First-principles data

1. CoAg₃ (Pm3̄m): DFT (PBEsol) unit cell volume 61.17 Å³, number of atoms in the cell 4, volume per atom 15.29 Å³
2. MnIrNiAl (Pmmm): PET-OMat-S (machine-learned potential) (remark: doubtful: it relaxed to a cell whose proportions differ from the given one's by over 8%) unit cell volume (4 atoms) 52.72 Å³
3. Hf₂RuPdAs₂ (I4̄2d): HSE06 hybrid DFT unit cell volume (Z = 4) 441.6 Å³, volume per atom 18.40 Å³
4. Ge₂SeS (P2₁/m): vdW-DF3-opt2 unit cell volume (8 atoms) 176.4 Å³
5. Cr3RhS6 (P-1): DFT (PBE) unit cell volume (Z = 2) 323.4 Å³, volume per atom 16.17 Å³
6. GeAsSe (Pnna): r2SCAN+D4 unit cell volume (Z = 8) 622.8 Å³, volume per atom 25.95 Å³
7. molybdenum(III) oxide (Pbcn): r2SCAN+U unit cell volume (20 atoms) 232.4 Å³
8. CHP₅O₃ (Cc): HSE06+D3 unit cell volume 573.3 Å³, number of atoms in the cell 40, volume per atom 14.33 Å³
9. SrCa3Te4 (Pm-3m): r2SCAN meta-GGA unit cell volume (8 atoms) 270.9 Å³, volume per atom 33.86 Å³
10. WMo₃S₆Se₂ (Pmm2): PET-MAD-S 1.6+D3(BJ) (machine-learned potential) unit cell volume 222.2 Å³, number of formula units Z 1
11. cubic perovskite barium titanate: r2SCAN meta-GGA unit cell volume (Z = 1) 63.70 Å³
12. Sr₂BiGaO₆ (P2₁/c): r2SCAN meta-GGA unit cell volume 260.8 Å³, number of atoms in the cell 20, volume per atom 13.04 Å³
13. Ag2HgSnTe4 (I-4): HSEsol unit cell volume 523.4 Å³, number of atoms in the cell 16
14. Cd₆ZnS₇ (I4̄m2): MACE-MPA-0 (machine-learned potential) unit cell volume (28 atoms) 709.7 Å³
15. HgPb₃STe₃ (Pmm2): DFT (PBEsol) unit cell volume 249.7 Å³, number of atoms in the cell 8
16. SrPdFeGe₂ (F222): vdW-DF2 unit cell volume 431.1 Å³, number of formula units Z 4
17. C12H22IPSi (P21): r2SCAN+rVV10 unit cell volume 756.3 Å³, number of formula units Z 2
18. AgGaGe₂Se₆ (Cc): r2SCAN meta-GGA unit cell volume 1092 Å³, number of atoms in the cell 40
19. Cr₃Ru (Immm): optPBE-vdW unit cell volume (8 atoms) 98.16 Å³
20. Ni₃PdIn₂ (P6̄m2): r2SCAN meta-GGA unit cell volume (Z = 1) 96.39 Å³
21. Cs₂PdBiAs (Ama2): r2SCAN meta-GGA unit cell volume (20 atoms) 766.0 Å³
22. Fe5Co4Si (Cmmm): r2SCAN meta-GGA unit cell volume 226.0 Å³, number of formula units Z 2
23. Li₂NaInCl₆ (R3): CAM-B3LYP unit cell volume (hexagonal axes, Z = 3) 671.4 Å³, volume per atom 22.38 Å³
24. tungsten trisulfide (P6/mmm): GFN1-xTB (tight binding) unit cell volume 331.6 Å³, number of formula units Z 3
25. half-Heusler LuPdBi: HSE06 hybrid DFT unit cell volume (Z = 4) 289.3 Å³
26. calcium magnesium oxide (P4/nmm): r2SCAN meta-GGA unit cell volume (8 atoms) 101.2 Å³, volume per atom 12.65 Å³
27. Al3In5N4P4 (Cm): DFT-LDA unit cell volume 563.1 Å³, number of atoms in the cell 32
28. Al₂SbAs (P4̄m2): PET-OMAD-S (machine-learned potential) unit cell volume 103.6 Å³, number of atoms in the cell 4, volume per atom 25.91 Å³
29. Na₃Ag₅Se₄ (P4̄3m): LAK unit cell volume (Z = 1) 290.0 Å³
30. V₄CP₂N (P3̄m1): DFT (PBEsol) unit cell volume (Z = 1) 85.77 Å³
31. CaGeF₆ (R3̄): r2SCAN meta-GGA unit cell volume (hexagonal axes) 344.0 Å³, number of atoms in the cell 24, volume per atom 14.33 Å³
32. MgPtH₄ (Immm): OFR2 unit cell volume 117.0 Å³, number of formula units Z 2, volume per atom 9.751 Å³